DFT results

Formula & Symmetry & Method & Result \\
\hline
Mn2AlO6 & P-31m & r2SCAN+U & absolute value of the nuclear quadrupole coupling constant of aluminum 0.203 MHz; maximum aluminum nuclear quadrupole resonance (NQR) frequency 0.061 MHz; principal EFG component Vzz at the O site -5.85 ×10²¹ V/m²; quadrupole asymmetry parameter for oxygen 0.26; absolute value of the nuclear quadrupole coupling constant of oxygen 3.62 MHz; maximum oxygen nuclear quadrupole resonance (NQR) frequency 1.07 MHz \\
ScIrCoAl & F-43m & DFT-LDA & density of states within about 0.2 eV of the Fermi energy 0.161 states/eV per atom; mean Fermi velocity ⟨vF⟩ 3.594 10⁵ m/s \\
Cd3Se2S & Cc & HSE06+SOC & ratio of electrical conductivity to relaxation time along the highest-conductivity axis at 900 K without doping 0.00026 ×10¹⁸ per Ω m s; intrinsic conductivity per relaxation time σ/τ at 900 K along the second most conductive axis 0.00025 ×10¹⁸ per Ω m s; lowest principal conductivity over scattering time at 900 K without doping 0.00025 ×10¹⁸ per Ω m s \\
Ca4LaAsTe4 & I4/m & HSE06 hybrid DFT & theoretical E_gap 1.43 eV \\